Simulation summary

## PbCu$_{2}$(SeO$_{3}$)$_{2}$Br$_{2}$ (Cmcm)
r²SCAN shifted to the HSE06 gap results
absorption threshold for vertical transitions at α = 1 μm⁻¹: 3.11 eV
computed E$_{onset}$ − E$_{g}$: 0.35 eV
absorption threshold for vertical transitions at α = 10 μm⁻¹: 3.43 eV
α$_{dir}$(589 nm): 0.00 per μm
ideal solar cell efficiency η (thickness L = 0.5 μm, direct absorption): 3.3 %

## Gd$_{3}$Al$_{4}$CmO$_{12}$ (Pm)
r²SCAN shifted to the HSE06 gap results
absorption threshold for vertical transitions at α = 1 μm⁻¹: 6.34 eV
computed E$_{onset}$ − E$_{g}$: 0.08 eV
absorption threshold for vertical transitions at α = 10 μm⁻¹: 7.40 eV
α$_{dir}$(589 nm): 0.00 per μm
ideal solar cell efficiency η (thickness L = 0.5 μm, direct absorption): 0.0 %